First-principles data

r2SCAN+rVV10 gives BaMnSi [P4/nmm, No. 129] a distance to the convex hull of 0.0 meV atom⁻¹, a cohesive energy of 3.93 eV per atom, a DOS at the Fermi level of 0.16 per eV per atom, a Sommerfeld constant without mass enhancement of 1.17 mJ/(mol K²) and a density of 4.78 g/cc.
r2SCAN meta-GGA predicts that BaPdIn [Pbcm, No. 57] has a distance to the convex hull of 37 meV atom⁻¹, a cohesive energy of 3.50 eV per atom, a DOS at the Fermi level of 0.52 per eV per atom, a Sommerfeld constant without mass enhancement of 3.69 mJ/(mol K²) and a density of 7.12 g/cc.
r2SCAN meta-GGA predicts that Nb4W3Cr [P4/mmm, No. 123] has a distance to the convex hull of 79 meV atom⁻¹, a cohesive energy of 6.60 eV per atom, a DOS at the Fermi level of 0.72 per eV per atom, a Sommerfeld constant without mass enhancement of 13.68 mJ/(mol K²), a density of 12.35 g/cc and a formation energy with SOC of 0.045 eV per atom.
PET-OMat, harmonic, on a structure that the potential relaxed and DFT didn't gives MnScThO5 [Pc, No. 7] an upper-to-lower edge frequency ratio of the lowest phonon band gap (machine-learning potential, 1 if no gap) of 1, a zero-point energy from a machine-learned potential of 60.0 meV atom⁻¹ and a MLIP vibrational entropy S_vib at 298 K of 161.6 J/(mol K).
r2SCAN meta-GGA predicts that Ca5MgAu6 [Immm] has a distance to the convex hull of 47 meV atom⁻¹, a cohesive energy of 3.49 eV per atom, a DOS at the Fermi level of 0.60 per eV per atom, a Sommerfeld constant without mass enhancement of 17.0 mJ/(mol K²), a density of 8.65 g/cc and a formation energy with SOC of -0.773 eV per atom.
r2SCAN meta-GGA gives Ca8NiN2 [C2/m, No. 12] a distance to the convex hull of 119 meV atom⁻¹, a cohesive energy of 3.20 eV per atom, a DOS at the Fermi level of 0.50 per eV per atom, a Sommerfeld constant without mass enhancement of 13.0 mJ/(mol K²) and a density of 2.26 g/cc.
r2SCAN meta-GGA gives PaUAs4 [P4mm, No. 99] a distance to the convex hull of 0.0 meV atom⁻¹, a cohesive energy of 4.86 eV per atom, a DOS at the Fermi level of 0.46 per eV per atom, a Sommerfeld constant without mass enhancement of 6.54 mJ/(mol K²), a density of 9.68 g/cc and a formation energy with SOC of -0.997 eV per atom.
r2SCAN meta-GGA gives Mg3Ni8In [R3m, No. 160] a distance to the convex hull of 20 meV atom⁻¹, a cohesive energy of 3.87 eV per atom, a DOS at the Fermi level of 0.87 per eV per atom, a Sommerfeld constant without mass enhancement of 24.6 mJ/(mol K²) and a density of 7.01 g/cc.
r2SCAN meta-GGA predicts that ScMg4Zr2 [I4/mmm, No. 139] has a distance to the convex hull of 15 meV atom⁻¹, a cohesive energy of 3.20 eV per atom, a DOS at the Fermi level of 0.79 per eV per atom, a Sommerfeld constant without mass enhancement of 13.09 mJ/(mol K²) and a density of 3.37 g/cc.
r2SCAN meta-GGA predicts that Rb3LaF7 [Cm, No. 8] has a distance to the convex hull of 88 meV atom⁻¹, a cohesive energy of 4.30 eV per atom, a DOS at the Fermi level of 0.23 per eV per atom, a Sommerfeld constant without mass enhancement of 6.1 mJ/(mol K²) and a density of 3.70 g/cc.
r2SCAN meta-GGA gives TiMo3As4 [Pm, No. 6] a distance to the convex hull of 26 meV atom⁻¹, a cohesive energy of 4.60 eV per atom, a DOS at the Fermi level of 0.61 per eV per atom, a Sommerfeld constant without mass enhancement of 11.52 mJ/(mol K²) and a density of 8.00 g/cc.
r2SCAN meta-GGA gives Cu3Au7Al2 [P-1, No. 2] a distance to the convex hull of 56 meV atom⁻¹, a cohesive energy of 3.71 eV per atom, a DOS at the Fermi level of 0.26 per eV per atom, a Sommerfeld constant without mass enhancement of 7.2 mJ/(mol K²), a density of 13.95 g/cc and a formation energy with SOC of -0.154 eV per atom.
r2SCAN meta-GGA predicts that HfSi2 [Fddd, No. 70] has a distance to the convex hull of 88 meV atom⁻¹, a cohesive energy of 5.72 eV per atom, a DOS at the Fermi level of 0.29 per eV per atom, a Sommerfeld constant without mass enhancement of 2.04 mJ/(mol K²), a density of 8.12 g/cc and a formation energy with SOC of -0.485 eV per atom. When HfSi2 (orthorhombic, Cmcm) is measured, the density is 8.03 g/cm³ (theoretical (X-ray) density).
r2SCAN meta-GGA gives EuZn2P2 [P-3m1] a distance to the convex hull of 0.0 meV atom⁻¹, a cohesive energy of 3.24 eV per atom, a DOS at the Fermi level of 0.13 per eV per atom, a Sommerfeld constant without mass enhancement of 1.60 mJ/(mol K²) and a density of 5.82 g/cc.
r2SCAN meta-GGA predicts that V3Ir5 [Amm2, No. 38] has a distance to the convex hull of 27 meV atom⁻¹, a cohesive energy of 6.76 eV per atom, a DOS at the Fermi level of 0.53 per eV per atom, a Sommerfeld constant without mass enhancement of 9.92 mJ/(mol K²), a density of 16.79 g/cc and a formation energy with SOC of -0.554 eV per atom.
PET-OMAD-S (machine-learned potential) predicts that Li3Sb [Immm, No. 71] has a mean coefficient of linear thermal expansion at room temperature of 36.14 10⁻⁶/K, a Grüneisen γ(300 K) of 1.660, a heat capacity C_p at room temperature of 92.60 J/(mol K) and a standard entropy at 298.15 K of 110.64 J/(mol K).
r2SCAN, harmonic predicts that ZnInGaO4 [R3m, No. 160] has a r2SCAN vibrational entropy at 298 K of 136.5 J/(mol K), a highest Γ-point phonon frequency without LO-TO splitting (r2SCAN) of 648 cm^-1, a r2SCAN imaginary soft-mode frequency (most negative value, 0 if none) of 0 cm^-1, a lowest Γ-point optical phonon frequency (r2SCAN, negative if imaginary) of 90 cm^-1, an average phonon frequency ⟨ω⟩ calculated with r2SCAN of 346 cm^-1 and a r2SCAN ZPE of 64.3 meV atom⁻¹.
r2SCAN+rVV10 predicts that Ag2TeCl6 [R-3, No. 148] has an entropy of lattice vibrations at 50 K of 82.8 J/(mol K), an entropy of lattice vibrations at 100 K of 177.3 J/(mol K), an entropy of lattice vibrations at 200 K of 307.8 J/(mol K), an entropy of lattice vibrations at 298 K of 391.5 J/(mol K), an entropy of lattice vibrations at 600 K of 545.4 J/(mol K) and an entropy of lattice vibrations at 1000 K of 658.8 J/(mol K).
r2SCAN meta-GGA gives MnFeCuGe2 [Pmma, No. 51] a distance to the convex hull of 72 meV atom⁻¹, a cohesive energy of 3.93 eV per atom, a DOS at the Fermi level of 0.45 per eV per atom, a Sommerfeld constant without mass enhancement of 5.35 mJ/(mol K²) and a density of 7.64 g/cc.
r2SCAN meta-GGA predicts that SrFe2OS2 [Pmmn, No. 59] has a constant-volume heat capacity at 50 K of 33.0 J/(mol K), a constant-volume heat capacity at 100 K of 76.2 J/(mol K), a constant-volume heat capacity at 200 K of 117.6 J/(mol K), a constant-volume heat capacity at 298 K of 132.6 J/(mol K), a constant-volume heat capacity at 600 K of 144.6 J/(mol K) and a constant-volume heat capacity at 1000 K of 147.6 J/(mol K).
PBEsol+DMFT predicts that CaRhP [P-6m2] has a Sommerfeld coefficient γ of 5.247 mJ/(mol K²).
r2SCAN meta-GGA gives Gd2NiCuIn [Amm2, No. 38] a distance to the convex hull of 0.0 meV atom⁻¹, a cohesive energy of 4.23 eV per atom, a DOS at the Fermi level of 0.54 per eV per atom, a Sommerfeld constant without mass enhancement of 6.35 mJ/(mol K²) and a density of 8.62 g/cc.
r2SCAN+rVV10 predicts that Cs3CuHg2Cl9 [P-3m1, No. 164] has a distance to the convex hull of 24 meV atom⁻¹, a cohesive energy of 2.80 eV per atom, a DOS at the Fermi level of 0.12 per eV per atom, a Sommerfeld constant without mass enhancement of 4.2 mJ/(mol K²), a density of 4.81 g/cc and a formation energy with SOC of -1.476 eV per atom.
r2SCAN meta-GGA predicts that Y2B5 [P21/c, No. 14] has a distance to the convex hull of 0.0 meV atom⁻¹, a cohesive energy of 6.27 eV per atom, a DOS at the Fermi level of 0.18 per eV per atom, a Sommerfeld constant without mass enhancement of 3.01 mJ/(mol K²) and a density of 4.41 g/cc.